| Crystal | Space group | Functional | Seebeck coefficient without doping at 300 K, with scattering in proportion to the density of states [μV/K] | Seebeck coefficient with 10²⁰ electrons per cm³ at 300 K, with scattering in proportion to the density of states [μV/K] | Seebeck coefficient with 10²⁰ holes per cm³ at 300 K, with scattering in proportion to the density of states [μV/K] |
|---|---|---|---|---|---|
| CuHoPH | P4/nmm | scattering in proportion to the density of states in r²SCAN with spin-orbit coupling | -79 | -77 | 11 |